Calculated properties

Co2Ag2CuRu (space group C2/m, monoclinic) by PBEsol+DMFT => electronic heat capacity coefficient γ 93.78 mJ/(mol K²)